## LiAgCeCl6 [P312]
r2SCAN+rVV10 results
net magnetic moment: 0.00 μB per atom

## Ti2Ga [P63/mmc, hexagonal]
DFT-PBE results
net magnetic moment: 0.00 μB per atom

## silver(I) metaphosphate (AgPO3) [P212121, orthorhombic]
r2SCAN+rVV10 results
net magnetic moment: 0.00 μB per atom

## KScTi2O6 [Pmc21, orthorhombic]
r2SCAN+U results
net magnetic moment: 0.00 μB per atom

## Rb2Ti2O5 [C2/m]
r2SCAN+U results
net magnetic moment: 0.00 μB per atom

## zinc(II) bromide (ZnBr2) [P3121, trigonal]
r2SCAN+rVV10 results
net magnetic moment: 0.00 μB per atom

## SrPbHf2O6 [Imm2]
DFT-HSE06 results
net magnetic moment: 0.00 μB per atom

## TlAgZrTe3 [Cmc21]
DFT-r2SCAN results
net magnetic moment: 0.00 μB per atom

## sodium cobalt oxide (NaCoO2) [Pna21, orthorhombic]
DFT-r2SCAN results
net magnetic moment: 0.00 μB per atom

## Ni2PtGa3 [Cmmm, orthorhombic]
DFT-r2SCAN results
net magnetic moment: 0.00 μB per atom

## Fe3Ni [Fm-3m, cubic]
DFT-r2SCAN results
net magnetic moment: 2.35 μB per atom

## RbGaF4 [I41/a, tetragonal]
DFT-r2SCAN results
net magnetic moment: 0.00 μB per atom

## RbAl(SO4)2 [P-3m1]
DFT-r2SCAN results
net magnetic moment: 0.00 μB per atom

## LaV2OF5 [P4/mmm, tetragonal]
r2SCAN+U results
net magnetic moment: 0.00 μB per atom

## ScAu4 [I4/m, tetragonal]
r2SCAN+rVV10 results
net magnetic moment: 0.00 μB per atom

## CsRb2Ag3P2 [R-3m, rhombohedral]
HSEsol results
net magnetic moment: 0.00 μB per atom

## Ca2Cu3O5 [Cmmm, orthorhombic]
rev-vdW-DF2 results
net magnetic moment: 0.00 μB per atom

## V3ReRu4Ge2 [R-3m, rhombohedral]
DFT-r2SCAN results
net magnetic moment: 0.00 μB per atom

## ScB2C [Pbam, orthorhombic]
DFT-r2SCAN results
net magnetic moment: 0.00 μB per atom

## rutile molybdenum(IV) oxide
DFT-PBE results
net magnetic moment: 0.62 μB per atom

## Li2MnCl4 [Fd-3m, cubic]
r2SCAN+U results
net magnetic moment: 0.00 μB per atom

## Ba7(CN2)3F8 [C2/m, monoclinic]
DFT-r2SCAN results
net magnetic moment: 0.00 μB per atom

## 3R-zirconium(II) chloride
r2SCAN+rVV10 results
net magnetic moment: 0.00 μB per atom

## La3AgSiS7 [P63, hexagonal]
DFT-r2SCAN results
net magnetic moment: 0.00 μB per atom

## Ti4C [R-3m, rhombohedral]
DFT-r2SCAN results
net magnetic moment: 0.00 μB per atom

## Lu3NiCo2O9 [P212121]
r2SCAN+U results
remark: the magnetic order is undecided
net magnetic moment: 0.00 μB per atom

## LiZn2O(BO3) [Pc, monoclinic]
DFT-r2SCAN results
net magnetic moment: 0.00 μB per atom

## ErGa2 [P6/mmm, hexagonal]
DFT-PBE results
remark: 4f moments left out
net magnetic moment: 0.00 μB per atom

## wolframite-type ScNbO4 [P2/c]
r2SCAN+rVV10 results
net magnetic moment: 0.00 μB per atom

## CuCdVO4 [Cmcm, orthorhombic]
DFT-r2SCAN results
net magnetic moment: 0.00 μB per atom

## PaScOs2 [Fm-3m, cubic]
DFT-r2SCAN results
net magnetic moment: 0.00 μB per atom

## Ca3VN3 [Cmcm]
r2SCAN+rVV10 results
net magnetic moment: 0.00 μB per atom